Computed values

With revTPSS, we obtain for monoclinic lanthanum oxysulphate (La₂O₂(SO₄)) [#15] a conventional cell volume (Z = 4) of 495.4 Å³.
With r²SCAN+rVV10, we obtain for monoclinic Na₃WCl₆ [#14] a conventional cell volume (Z = 2) of 448.2 Å³.
With DFT-r2SCAN, we obtain for Ag5Zn2Sn [I4/mmm] a conventional cell volume (Z = 2) of 278.2 Å³.
With r²SCAN+SOC, we obtain for monoclinic Na₂In₃Br₂Cl₃ [#8] a conventional cell volume (Z = 2) of 593.6 Å³.
Calculations on tetragonal LaAgIn₅ [#123] with WC yield a conventional cell volume of 177.2 Å³, a number of formula units Z of 1 and a volume per atom of 25.31 Å³.
With DFT-r2SCAN, we obtain for TiIrZnAl [F-43m] a conventional cell volume of 229.2 Å³ and a number of formula units Z of 4.
Calculations on tetragonal Ta₂HfVN₄ [#99] with DFT-r2SCAN yield a conventional cell volume (8 atoms) of 84.06 Å³.
With PET-OMAD-S (machine-learned potential), we obtain for monoclinic In₂GaBSb₄ [#6] a conventional cell volume (Z = 1) of 226.4 Å³ and a volume per atom of 28.30 Å³.
Calculations on tetragonal PbSiN₂ [#122] with MS0 yield a conventional cell volume of 216.4 Å³, a number of formula units Z of 4 and a volume per atom of 13.53 Å³.
With DFT-r2SCAN, we obtain for rhombohedral InYTe₂ [#160] a conventional cell volume (hexagonal axes, Z = 3) of 414.4 Å³.
With DFT-PBEsol, we obtain for orthorhombic ScAu₃ [#59] a conventional cell volume of 139.1 Å³ and a number of formula units Z of 2.
With SevenNet-l3i5 (machine-learned potential), we obtain for trigonal germanium ditelluride (GeTe₂) [#164] a conventional cell volume of 83.61 Å³ and a number of formula units Z of 1.
Calculations on Li11Nb12O36 [P1] with DFT-r2SCAN yield a conventional cell volume (Z = 1) of 637.8 Å³ and a volume per atom of 10.81 Å³.
With r²SCAN+rVV10, we obtain for triclinic lead(II) oxalate (PbC₂O₄) [#2] a conventional cell volume of 179.1 Å³, a number of atoms in the cell of 14 and a volume per atom of 12.79 Å³.
With vdW-DF-C09, we obtain for rhombohedral Sc₂GeCl₂ [#166] a conventional cell volume (hexagonal axes) of 323.2 Å³ and a number of formula units Z of 3.
With DFT-HSE06, we obtain for monoclinic BaSn(AsO₄)₂ [#12] a conventional cell volume (24 atoms) of 370.8 Å³ and a volume per atom of 15.45 Å³.
Calculations on zincblende zinc monoselenide [#216] with DFT-PBE yield a conventional cell volume of 188.7 Å³ and a number of formula units Z of 4.
Calculations on rhombohedral MgBeZn₂S₄ [#160] with DFT-HSE06 yield a conventional cell volume (hexagonal axes) of 460.3 Å³ and a number of formula units Z of 3.
With r²SCAN+U+rVV10, we obtain for Fe2VO4 [Imma] a conventional cell volume of 298.8 Å³, a number of atoms in the cell of 28 and a volume per atom of 10.67 Å³.
With PET-OMAD-S (machine-learned potential), we obtain for Sc5Sb4Se [I4/m] a conventional cell volume of 469.9 Å³, a number of formula units Z of 2 and a volume per atom of 23.49 Å³.
With DFT-HSE06, we obtain for tetragonal In₄GeSb₂Se [#121] a conventional cell volume of 517.6 Å³ and a number of formula units Z of 2.
With SCAN, we obtain for NaLiCl2 [P4/mmm] a conventional cell volume of 76.59 Å³ and a number of formula units Z of 1.
With r²SCAN+rVV10, we obtain for Ba6PtS5 [C2/m] a conventional cell volume of 779.8 Å³ and a number of formula units Z of 2.
With DFT-PBE, we obtain for hexagonal Li₃B₂C₆ [#191] a conventional cell volume of 85.80 Å³ and a number of formula units Z of 1.